Calculated properties

Na2Co2MnO6 (C2/m); r2SCAN+U; hole mass 18° off [10−1] 3.3 m0; hole mass 9° off [101] 3.8 m0; b-axis hole effective mass 4.5 m0
IrSb<sub>6</sub>O<sub>12</sub> (R-3, no. 148); DFT-r2SCAN; atomic volume 15.9 A^3/atom
MgMnF<sub>4</sub> (C2/c, no. 15); r2SCAN+U; Néel transition temperature 4.3 K; MFA critical temperature T<sub>c</sub> 9.2 K; Weiss temperature 6.0 K; spin-wave bandwidth 1.8 meV; highest magnon speed 0.15 km/s; minimum spin-wave velocity 0.05 km/s
Ba2Zn2O2TeSe (P3m1); DFT-r2SCAN; band-gap shift per unit pressure 45.2 meV/GPa; calculated ∂E<sub>g</sub>/∂(ln V) -2.28 eV; calculated slope of the minimum direct gap vs. ln(V/V<sub>0</sub>) -2.28 eV; bulk modulus B 50.4 GPa